DFT results

r²SCAN run on NbFe₂B₂ (space group No. 139) finished: bare plasma frequency ωpl = 3.29 eV, root-mean-square Fermi velocity = 3.25 ×10⁵ m/s, product of resistivity and mean free path = 16.0 ×10⁻¹⁶ Ω m², minimum plasma frequency = 3.00 eV, plasma frequency along the direction where it is highest = 3.43 eV, product of resistivity and electron mean free path along the most favourable axis = 14.1 ×10⁻¹⁶ Ω m²
r²SCAN run on Sc₃PdGa (space group No. 63) finished: density of electronic states at εF = 0.54 per eV per atom
r²SCAN run on Al₂S₃ (space group No. 167), 4 GPa finished: wavenumber of the lowest-lying optical phonon at the Brillouin zone centre (negative if imaginary) = 180.5 cm^-1
r²SCAN+rVV10 run on bulk Janus 2H-MoSeS finished: Vzz(Mo) = -7.24 ×10²¹ V/m², electric field gradient asymmetry η at the molybdenum nucleus = 0.00, magnitude of the Mo quadrupole coupling constant = 3.85 MHz, frequency of the uppermost Mo NQR line = 1.15 MHz, Vzz(Se) = -10.9 ×10²¹ V/m², electric field gradient asymmetry η at the selenium nucleus = 0.00
r²SCAN run on SrCaLuInTe₄ (space group No. 10) finished: crystallographic density Dx = 5.64 g/cm^3, E_compound − E_competing phases = 31 meV/atom, crystal binding energy relative to isolated atoms = 3.97 eV/atom
r²SCAN+rVV10 run on ordered K₁.₅Na₀.₅Po (space group No. 72) finished: K 3p orbital occupancy per atom = 6.0, occupied K 3p band center relative to the valence band maximum = -13.92 eV, Po 6p orbital occupancy per atom = 5.3, occupied Po 6p band center relative to the valence band maximum = -0.56 eV
r²SCAN+U run on SrAg₂CrF₈ (space group No. 10) finished: Vzz(Ag) = -8.21 ×10²¹ V/m², electric field gradient asymmetry η at the silver nucleus = 0.69, Vzz(Sr) = 7.64 ×10²¹ V/m², electric field gradient asymmetry η at the strontium nucleus = 0.41, magnitude of the Sr quadrupole coupling constant = 56.3 MHz, frequency of the uppermost Sr NQR line = 9.26 MHz
r²SCAN run on Sr₂YPt₄Zn₃ (space group No. 115) finished: N(EF) including spin-orbit coupling = 0.45 per eV per atom
r²SCAN run on V₅Cr₅Ge₆ (space group No. 8) finished: minimum Ge–Ge interatomic distance = 2.42 Å, minimum V–V interatomic distance = 2.42 Å, shortest V–Ge distance = 2.51 Å, shortest Cr–Ge distance = 2.55 Å, shortest V–Cr distance = 2.58 Å
r²SCAN+rVV10 run on Cu6HfTaTe7I (space group R3m), temperature: 300 finished: κL along c at 300 K (r2SCAN-BTE) = 1.86 W m⁻¹ K⁻¹
r²SCAN run on Sc₆CuIn₂ (space group No. 189) finished: unscreened Drude plasma frequency ħω_p = 3.08 eV, lowest unscreened intraband plasma energy over electric-field directions = 1.40 eV, lowest plasmon energy = 12.98 eV, plasmonic FOM (−Re ε/Im ε) at 633 nm = 0.16, percentage of solar radiation absorbed by an opaque slab = 48 %, visible light transmittance of a 10 nm film = 36 %
r²SCAN+rVV10 run on CH₇F₅N₆O₂S (space group No. 2) finished: formation enthalpy = -0.65 eV/atom
r²SCAN with HSE06 band edges run on Ba₄AgAuO₆ (space group No. 63), silver antisite on the barium site (Ag_Ba), 8e site (0.35, 0, 0) finished: no. of unpaired electrons for defect charge 0 = 1, no. of unpaired electrons for defect charge -1 = 0.00, no. of unpaired electrons for defect charge -3 = 0.00
SevenNet-0 (machine-learned potential) run on Mg₃S₂Se (space group No. 160) (remark: without LO-TO splitting) finished: highest Γ-point phonon frequency = 336 cm^-1
r²SCAN shifted to the HSE06 gap run on K₃HoSi₃O₉ (space group No. 31) finished: real part of the refractive index for E ∥ a at 589 nm = 1.57, nb(589 nm) = 1.58, refractive index for 589 nm light polarised parallel to the c-axis = 1.57
r²SCAN run on Ta₄InSiC₂ (space group No. 187) finished: N(EF) including spin-orbit coupling = 0.33 per eV per atom